Calculations on iridium incorporated on the indium sublattice (Ir_In) in InGa₃N₄ [Cm] with the study of a defect (r²SCAN, against HSE06's band edges) yield a defect formation energy at mid-gap under the most favorable growth conditions of 4.10 eV.

With the study of a defect (r²SCAN, against HSE06's band edges), we obtain for Ti on Ta's site in Li8TaNb7O24 [R3] a defect formation energy at mid-gap under the most favorable growth conditions of 0.52 eV.

With the study of a defect (r²SCAN, against HSE06's band edges, with one trapped carrier's self-interaction removed), we obtain for silicon in an interstitial position (Siᵢ) in rutile (titanium dioxide) a defect formation energy at mid-gap under the most favorable growth conditions of -3.76 eV.

Calculations on copper incorporated on the aluminum sublattice (Cu_Al) in Na₃Ca₃AlP₄ [P6₃mc] with the study of a defect (r²SCAN, against HSE06's band edges, with one trapped carrier's self-interaction removed) yield a defect formation energy at mid-gap under the most favorable growth conditions of 1.00 eV.